K2MoCl6 (No. 12) / r2SCAN+U+rVV10 / Curie Weiss temperature: -2.9 K
PbSc2Se4 (No. 62) / r2SCAN+rVV10 / nearest neighbours (Sc–Se): 2.66 Å / nearest neighbours (Pb–Se): 3.09 Å
KSnSb (P63mc) / HSE06 + SOC / undoped Seebeck coefficient (a, 300 K): -766 μV/K / undoped Seebeck coefficient (a, 600 K): -507 μV/K / undoped Seebeck coefficient (a, 900 K): -399 μV/K / undoped Seebeck coefficient (c, 300 K): 669 μV/K / undoped Seebeck coefficient (c, 600 K): 334 μV/K / undoped Seebeck coefficient (c, 900 K): 226 μV/K
In3GaAlN5 (Cm) / DFT-PBEsol / lowest optical phonon at the zone centre (negative if imaginary): 83.23 cm⁻¹